When monoclinic tantalum rhodium sulfide Ta₂RhS₆ (C2/m) is calculated with r2SCAN+rVV10, the mean Bader charge (Rh) is 0.32 e, the mean Bader charge (Ta) is 2.07 e and the mean Bader charge (S) is -0.74 e.
We ran r2SCAN with HSE06 band edges on a fluorine vacancy (V_F) in orthorhombic BaSbO₂F (Cmcm) (in the growth regime where the defect forms most readily) (remark: further charges may be stable) and found that its formation energy with Fermi level in mid gap is 0.67 eV.
We ran r2SCAN meta-GGA on tetragonal Sc-Ru-Cu compound ScRuCu₂ (P4/mmm) and found that its log moment slope with log volume is 4.16 and its hydrostatic bulk modulus is 149 GPa.
We ran r2SCAN meta-GGA on PdAu6Sn (P-6m2) and found that its unscreened plasma energy of free electrons is 5.54 eV, its least unscreened plasma energy over polarisations is 5.22 eV, its plasmonic quality −ε1/ε2 at 633 nm is 0.76, its sunlight absorbed by an opaque piece is 30 %, its daylight through a 10 nm film is 28 % and its width of hyperbolic range is 0.00 eV.
When Cd3HgTe4 (R3m) (at 0.5 GPa) is calculated with GGA-PBEsol (remark: without LO-TO splitting), the highest zone-center phonon is 157 cm-1.
When orthorhombic titanium bismuth antimonide Ti₂BiSb₃ (Fmm2) ((001) biaxial strain, ε = -0.5%) is calculated with GGA-PBEsol, the volume is 21 Å³/atom.
We ran r2SCAN meta-GGA on tetragonal ordered Cu₂Cd₀.₅Zn₀.₅SnS₄ (P4̄2m) and found that its energy above hull is 10 meV/atom, its cohesive energy is 3.56 eV/atom, its density is 4.69 g/cm³ and its formation energy with spin-orbit coupling is -0.543 eV/atom.
We ran r2SCAN meta-GGA on monoclinic In-Pd-Sn-Bi compound InPd₂SnBi (C2/m) and found that its elastic Debye temperature is 192.3 K.
When triclinic tantalum vanadium fluoride Ta₂VF₁₂ (P1̄) is calculated with r2SCAN+U+rVV10, the highest phonon frequency is 736 cm-1, the highest longitudinal phonon frequency at gamma is 731 cm-1, the mean phonon frequency is 302 cm-1, the Debye temperature of the mean phonon frequency is 579 K, the widest phonon gap is 125 cm-1 and the zero point energy is 56.1 meV/atom.
When monoclinic Na₂YBe₂Ni₇Al₁₂O₃₆ (Pm) is calculated with r2SCAN meta-GGA, the bulk modulus is 194 GPa.
We ran r2SCAN with HSE06 band edges on magnesium incorporated on the yttrium sublattice (Mg_Y) in orthorhombic YB₃O₆ (Ibam) (in the growth regime where the defect forms most readily) (remark: further charges may be stable) and found that its formation energy with Fermi level at valence band top (charge +1) is 3.67 eV, its formation energy with Fermi level at valence band top (charge 0) is 3.16 eV and its formation energy with Fermi level at valence band top (charge -1) is 4.54 eV.
We ran DFT-LDA on tetragonal ordered Ge₀.₂Si₀.₈ (I4̄m2) and found that its volume is 20 Å³/atom.
We ran r2SCAN meta-GGA on La3Pd3Zn (Cmcm) and found that its states at the Fermi level is 0.73 per eV per atom.
When tetragonal manganese iron nitride MnFeN₂ (I4̄2d) is calculated with r2SCAN meta-GGA, the formation energy is -0.3 eV/atom.
When a neutral Ni vacancy in NiO (Fm-3m) (Ni-rich) is calculated with r2SCAN+U, the formation energy is 3.7 eV.
We ran r2SCAN meta-GGA on orthorhombic Y-Mg-Ni compound Y₃Mg₂Ni₂ (Cmmm) and found that its states at the Fermi level is 0.61 per eV per atom.